Calculated properties

BaCu2S2 [Pnma] by r²SCAN, harmonic → highest phonon frequency calculated with r2SCAN 300 cm^-1, r2SCAN frequency of the softest primitive-cell-doubling mode (negative when imaginary) 33.3 cm^-1, upper-to-lower edge frequency ratio of the lowest phonon band gap (r2SCAN, 1 if no gap) 1.13
defect chalcopyrite ZnIn$_{2}$Te$_{4}$ by r²SCAN, harmonic → highest phonon frequency calculated with r2SCAN 191 cm^-1, lowest r2SCAN vibrational frequency among modes that double the unit cell (negative for an imaginary mode) 29 cm^-1, upper-to-lower edge frequency ratio of the lowest phonon band gap (r2SCAN, 1 if no gap) 1.08, one-dimensional root-mean-square displacement of indium at 0 K from r2SCAN 0.0434 Å, average vibrational frequency of In (r2SCAN) 115 cm^-1, In-sublattice mean force constant at the r2SCAN level 112 N/m
YGaN2 [Pna21] by r²SCAN, harmonic → highest phonon frequency calculated with r2SCAN 708 cm^-1, lowest r2SCAN vibrational frequency among modes that double the unit cell (negative for an imaginary mode) 52 cm^-1, upper-to-lower edge frequency ratio of the lowest phonon band gap (r2SCAN, 1 if no gap) 1.22, r2SCAN harmonic volumetric specific heat at 298 K 2.222 MJ/(m³·K)
Zr9C2N4 [P-3c1] by r²SCAN, harmonic → highest phonon frequency calculated with r2SCAN 575 cm^-1, lowest r2SCAN vibrational frequency among modes that double the unit cell (negative for an imaginary mode) 41 cm^-1, upper-to-lower edge frequency ratio of the lowest phonon band gap (r2SCAN, 1 if no gap) 1.32, r2SCAN harmonic volumetric specific heat at 298 K 2.307 MJ/(m³·K)